Task: estimate the r2SCAN result for Bi2Gd3O8 (Cm).
Answer: Gd–O nearest-neighbor distance 2.17 Å and Bi–O nearest-neighbor distance 2.18 Å

Q: What does r2SCAN give for B2Ir5MoSc2 (P4/mbm)?
A: The Ir–B nearest-neighbor distance is 2.20 Å, the Sc–B nearest-neighbor distance is 2.69 Å and the Mo–Ir nearest-neighbor distance is 2.70 Å.

Q: What does r2SCAN give for Mg4Pd5Sb4 (R3m)?
A: The Mg–Pd nearest-neighbor distance is 2.64 Å and the Pd–Sb nearest-neighbor distance is 2.70 Å.

Q: What does r2SCAN+rVV10 give for C14H11FN2O3 (Cc)?
A: The H–O nearest-neighbor distance is 1.00 Å, the C–H nearest-neighbor distance is 1.08 Å, the C–O nearest-neighbor distance is 1.24 Å, the NN N–N separation is 1.26 Å, the C–F nearest-neighbor distance is 1.34 Å and the NN C–C separation is 1.38 Å.

Task: estimate the r2SCAN result for Sr2AuGa4Al3 (P-4m2).
Answer: Ga–Al nearest-neighbor distance 2.57 Å, Au–Ga nearest-neighbor distance 2.65 Å and Sr–Ga nearest-neighbor distance 3.35 Å

Task: estimate the r2SCAN result for Mg6PdPt (R-3m).
Answer: NN Mg–Mg separation 2.81 Å, Mg–Pt nearest-neighbor distance 2.83 Å and Mg–Pd nearest-neighbor distance 2.84 Å

Q: What does r2SCAN give for Nb2Ti (C2/m)?
A: The NN Nb–Nb separation is 2.77 Å and the Ti–Nb nearest-neighbor distance is 2.78 Å.

Task: estimate the r2SCAN result for fluorite NpO2.
Answer: Np–O nearest-neighbor distance 2.35 Å

Q: What does r2SCAN+rVV10 give for NaAg2AcCl6 (R3)?
A: The Ag–Cl nearest-neighbor distance is 2.67 Å, the Na–Cl nearest-neighbor distance is 2.75 Å and the Ac–Cl nearest-neighbor distance is 2.87 Å.

Task: estimate the r2SCAN+rVV10 result for InUBr6 (C2/m).
Answer: U–Br nearest-neighbor distance 2.68 Å and In–Br nearest-neighbor distance 3.10 Å

Q: What does r2SCAN give for SrMg5Zn3 (Cmcm)?
A: The Mg–Zn nearest-neighbor distance is 2.65 Å and the Sr–Zn nearest-neighbor distance is 3.51 Å.

Task: estimate the r2SCAN+U result for Cd2Cs3F9Mn (P-3m1).
Answer: Mn–F nearest-neighbor distance 2.14 Å, Cd–F nearest-neighbor distance 2.24 Å and Cs–F nearest-neighbor distance 3.12 Å

Q: What does r2SCAN give for AlCuNiTi (F-43m)?
A: The Ni–Al nearest-neighbor distance is 2.56 Å, the Ti–Cu nearest-neighbor distance is 2.56 Å and the Ti–Ni nearest-neighbor distance is 2.56 Å.

Q: What does r2SCAN+rVV10 give for Br3CaCs (I4/mcm)?
A: The Ca–Br nearest-neighbor distance is 2.84 Å and the Cs–Br nearest-neighbor distance is 3.70 Å.

Task: estimate the r2SCAN+U result for Cu6F19Sr4 (I23).
Answer: Cu–F nearest-neighbor distance 1.91 Å and Sr–F nearest-neighbor distance 2.53 Å

Task: estimate the r2SCAN result for MgP4V6 (P-6m2).
Answer: V–P nearest-neighbor distance 2.34 Å and Mg–P nearest-neighbor distance 2.81 Å

Task: estimate the r2SCAN result for Hf3AlCN (P-3m1).
Answer: Hf–C nearest-neighbor distance 2.22 Å, Hf–N nearest-neighbor distance 2.26 Å and Hf–Al nearest-neighbor distance 2.93 Å

Task: estimate the r2SCAN result for FeIrPtTa (Pmmm).
Answer: Fe–Pt nearest-neighbor distance 2.72 Å and Ta–Ir nearest-neighbor distance 2.72 Å

Q: What does r2SCAN+U give for CsO5V2 (P2_1/c)?
A: The V–O nearest-neighbor distance is 1.61 Å and the Cs–O nearest-neighbor distance is 3.10 Å.

Q: What does r2SCAN give for Ag6F12Sb (R-3)?
A: The Sb–F nearest-neighbor distance is 1.90 Å and the Ag–F nearest-neighbor distance is 2.21 Å.

Q: What does r2SCAN+rVV10 give for C2H10AlB5N2O10 (Pc)?
A: The N–H nearest-neighbor distance is 1.03 Å, the H–C nearest-neighbor distance is 1.09 Å, the B–O nearest-neighbor distance is 1.35 Å and the Al–O nearest-neighbor distance is 1.72 Å.

Q: What does r2SCAN give for Cu2Pd6Si (P4_2/mnm)?
A: The Pd–Si nearest-neighbor distance is 2.47 Å and the Pd–Cu nearest-neighbor distance is 2.55 Å.

Task: estimate the r2SCAN result for ScNi2In (Fm-3m).
Answer: Ni–In nearest-neighbor distance 2.69 Å and Sc–Ni nearest-neighbor distance 2.69 Å

Q: What does r2SCAN give for La2PdPt3In2 (P3m1)?
A: The Pt–In nearest-neighbor distance is 2.76 Å, the Pd–In nearest-neighbor distance is 2.79 Å and the La–Pt nearest-neighbor distance is 3.07 Å.